Simulation summary

r2SCAN+SOC predicts that free holes in Ba4Sn2O (barium tin oxide) in P2_1/m, No. 11 (remark: The undoped crystal's own electrons and holes change the coefficient by 10 μV/K or more up to 10²⁰ per cm³ at 300 K, up to 10²⁰ at 600 K and up to 10²⁰ at 900 K, and the second set's often at heavier doping and lower temperature too. Those values, of which some even have their sign reversed, hang on the overlap, and on giving electrons and holes the same relaxation time. r2SCAN can close a real gap. HSE06 gives these bands no gap) has a thermopower at room temperature for a doping level of 1e+18 cm⁻³ of -17 μV/K, a thermopower at room temperature for a doping level of 1e+19 cm⁻³ of -8 μV/K, a thermopower at room temperature for a doping level of 1e+20 cm⁻³ of 50 μV/K and a thermopower at room temperature for a doping level of 1e+21 cm⁻³ of 10 μV/K.
r2SCAN+SOC gives free holes in rubidium hexachloroplumbate in Fm-3m, No. 225 a thermopower at room temperature for a doping level of 1e+18 cm⁻³ of 722 μV/K, a thermopower at room temperature for a doping level of 1e+19 cm⁻³ of 524 μV/K, a thermopower at room temperature for a doping level of 1e+20 cm⁻³ of 327 μV/K and a thermopower at room temperature for a doping level of 1e+21 cm⁻³ of 141 μV/K.
r2SCAN+SOC predicts that free holes in BaLaAuO3 (barium lanthanum gold oxide) in Cmcm, No. 63 has a thermopower at room temperature for a doping level of 1e+18 cm⁻³ of 700 μV/K, a thermopower at room temperature for a doping level of 1e+19 cm⁻³ of 502 μV/K, a thermopower at room temperature for a doping level of 1e+20 cm⁻³ of 306 μV/K and a thermopower at room temperature for a doping level of 1e+21 cm⁻³ of 124 μV/K.
r2SCAN+SOC predicts that free holes in C4H7InO5 in Cmcm, No. 63 has a thermopower at room temperature for a doping level of 1e+18 cm⁻³ of 662 μV/K, a thermopower at room temperature for a doping level of 1e+19 cm⁻³ of 464 μV/K, a thermopower at room temperature for a doping level of 1e+20 cm⁻³ of 269 μV/K and a thermopower at room temperature for a doping level of 1e+21 cm⁻³ of 100 μV/K.
r2SCAN+SOC predicts that free carriers (electrons) in SnHgCu2TeSe3 in Cm, No. 8 (remark: The undoped crystal's own electrons and holes change the coefficient by 10 μV/K or more up to 10¹⁹ per cm³ at 300 K, up to 10¹⁹ at 600 K and up to 10²⁰ at 900 K, and the second set's often at heavier doping and lower temperature too. Those values hang on the overlap, and on giving electrons and holes the same relaxation time. r2SCAN can close a real gap) has a thermopower at room temperature for a doping level of 1e+18 cm⁻³ of -27 μV/K, a thermopower at room temperature for a doping level of 1e+19 cm⁻³ of -51 μV/K and a thermopower at room temperature for a doping level of 1e+20 cm⁻³ of -44 μV/K.
HSE06+SOC gives free holes in K2C2O4·H2O in C2/c, No. 15 (remark: The holes are so heavy that they may hop rather than move in bands, which the calculation assumes) a thermopower at room temperature for a doping level of 1e+18 cm⁻³ of 778 μV/K, a thermopower at room temperature for a doping level of 1e+19 cm⁻³ of 579 μV/K, a thermopower at room temperature for a doping level of 1e+20 cm⁻³ of 381 μV/K and a thermopower at room temperature for a doping level of 1e+21 cm⁻³ of 186 μV/K.
HSE06+SOC predicts that free holes in BaAs2O6 in P-31m, No. 162 has a thermopower at room temperature for a doping level of 1e+18 cm⁻³ of 777 μV/K, a thermopower at room temperature for a doping level of 1e+19 cm⁻³ of 578 μV/K, a thermopower at room temperature for a doping level of 1e+20 cm⁻³ of 380 μV/K and a thermopower at room temperature for a doping level of 1e+21 cm⁻³ of 186 μV/K.
r2SCAN+SOC predicts that free carriers (electrons) in Ba2PbUO6 (barium lead uranium oxide) in Fm-3m, No. 225 (remark: The undoped crystal's own electrons and holes change the coefficient by 10 μV/K or more up to 10¹⁹ per cm³ at 600 K and up to 10²⁰ at 900 K, and the second set's often at heavier doping and lower temperature too. Those values, of which some even have their sign reversed, hang on the gap, and on giving electrons and holes the same relaxation time. r2SCAN usually makes a gap too narrow. HSE06 gives these bands a gap of 2.46 eV; The electrons are so heavy that they may hop rather than move in bands, which the calculation assumes) has a thermopower at room temperature for a doping level of 1e+18 cm⁻³ of -804 μV/K, a thermopower at room temperature for a doping level of 1e+19 cm⁻³ of -606 μV/K, a thermopower at room temperature for a doping level of 1e+20 cm⁻³ of -407 μV/K and a thermopower at room temperature for a doping level of 1e+21 cm⁻³ of -201 μV/K.
r2SCAN+SOC gives free holes in AlGeTe in R-3m, No. 166 (remark: The undoped crystal's own electrons and holes change the coefficient by 10 μV/K or more up to 10¹⁸ per cm³ at 900 K, and the second set's often at heavier doping and lower temperature too. Those values hang on the gap, and on giving electrons and holes the same relaxation time. r2SCAN usually makes a gap too narrow. HSE06 gives these bands a gap of 1.19 eV) a thermopower at room temperature for a doping level of 1e+18 cm⁻³ of 385 μV/K, a thermopower at room temperature for a doping level of 1e+19 cm⁻³ of 198 μV/K and a thermopower at room temperature for a doping level of 1e+20 cm⁻³ of 66 μV/K.
HSE06+SOC predicts that electrons in chalcopyrite NaPN2 in I-42d has a thermopower at room temperature for a doping level of 1e+18 cm⁻³ of -477 μV/K, a thermopower at room temperature for a doping level of 1e+19 cm⁻³ of -282 μV/K, a thermopower at room temperature for a doping level of 1e+20 cm⁻³ of -112 μV/K and a thermopower at room temperature for a doping level of 1e+21 cm⁻³ of -29 μV/K.
r2SCAN+SOC gives free holes in Au2SbS2 in C2/m, No. 12 (remark: The undoped crystal's own electrons and holes change the coefficient by 10 μV/K or more up to 10¹⁸ per cm³ at 600 K and up to 10¹⁹ at 900 K, and the second set's often at heavier doping and lower temperature too. Those values, of which some even have their sign reversed, hang on the gap, and on giving electrons and holes the same relaxation time. r2SCAN usually makes a gap too narrow. HSE06 gives these bands a gap of 1.18 eV) a thermopower at room temperature for a doping level of 1e+18 cm⁻³ of 519 μV/K, a thermopower at room temperature for a doping level of 1e+19 cm⁻³ of 327 μV/K, a thermopower at room temperature for a doping level of 1e+20 cm⁻³ of 176 μV/K and a thermopower at room temperature for a doping level of 1e+21 cm⁻³ of 81 μV/K.
r2SCAN+SOC gives free carriers (electrons) in HgBeTe2 (mercury beryllium telluride) in Cm, No. 8 (remark: The undoped crystal's own electrons and holes change the coefficient by 10 μV/K or more up to 10¹⁸ per cm³ at 900 K, and the second set's often at heavier doping and lower temperature too. Those values hang on the gap, and on giving electrons and holes the same relaxation time. r2SCAN usually makes a gap too narrow. HSE06 gives these bands a gap of 1.37 eV) a thermopower at room temperature for a doping level of 1e+18 cm⁻³ of -464 μV/K, a thermopower at room temperature for a doping level of 1e+19 cm⁻³ of -286 μV/K, a thermopower at room temperature for a doping level of 1e+20 cm⁻³ of -136 μV/K and a thermopower at room temperature for a doping level of 1e+21 cm⁻³ of -38 μV/K.
HSE06+SOC predicts that holes in Al2TiO5 in Cmc21 has a thermopower at room temperature for a doping level of 1e+18 cm⁻³ of 722 μV/K, a thermopower at room temperature for a doping level of 1e+19 cm⁻³ of 525 μV/K, a thermopower at room temperature for a doping level of 1e+20 cm⁻³ of 331 μV/K and a thermopower at room temperature for a doping level of 1e+21 cm⁻³ of 164 μV/K.
HSE06 predicts that electrons in SmCuSn in P63mc has a thermopower at room temperature for a doping level of 1e+18 cm⁻³ of -13 μV/K, a thermopower at room temperature for a doping level of 1e+19 cm⁻³ of -13 μV/K, a thermopower at room temperature for a doping level of 1e+20 cm⁻³ of -14 μV/K and a thermopower at room temperature for a doping level of 1e+21 cm⁻³ of -14 μV/K.
HSE06+SOC gives free carriers (electrons) in aluminium sulfide in I4_1/amd, No. 141 a thermopower at room temperature for a doping level of 1e+18 cm⁻³ of -391 μV/K, a thermopower at room temperature for a doping level of 1e+19 cm⁻³ of -207 μV/K, a thermopower at room temperature for a doping level of 1e+20 cm⁻³ of -96 μV/K and a thermopower at room temperature for a doping level of 1e+21 cm⁻³ of -25 μV/K.
HSE06+SOC gives free carriers (electrons) in Mo3Ag2Te3O16 in C2, No. 5 a thermopower at room temperature for a doping level of 1e+18 cm⁻³ of -599 μV/K, a thermopower at room temperature for a doping level of 1e+19 cm⁻³ of -401 μV/K, a thermopower at room temperature for a doping level of 1e+20 cm⁻³ of -208 μV/K and a thermopower at room temperature for a doping level of 1e+21 cm⁻³ of -44 μV/K.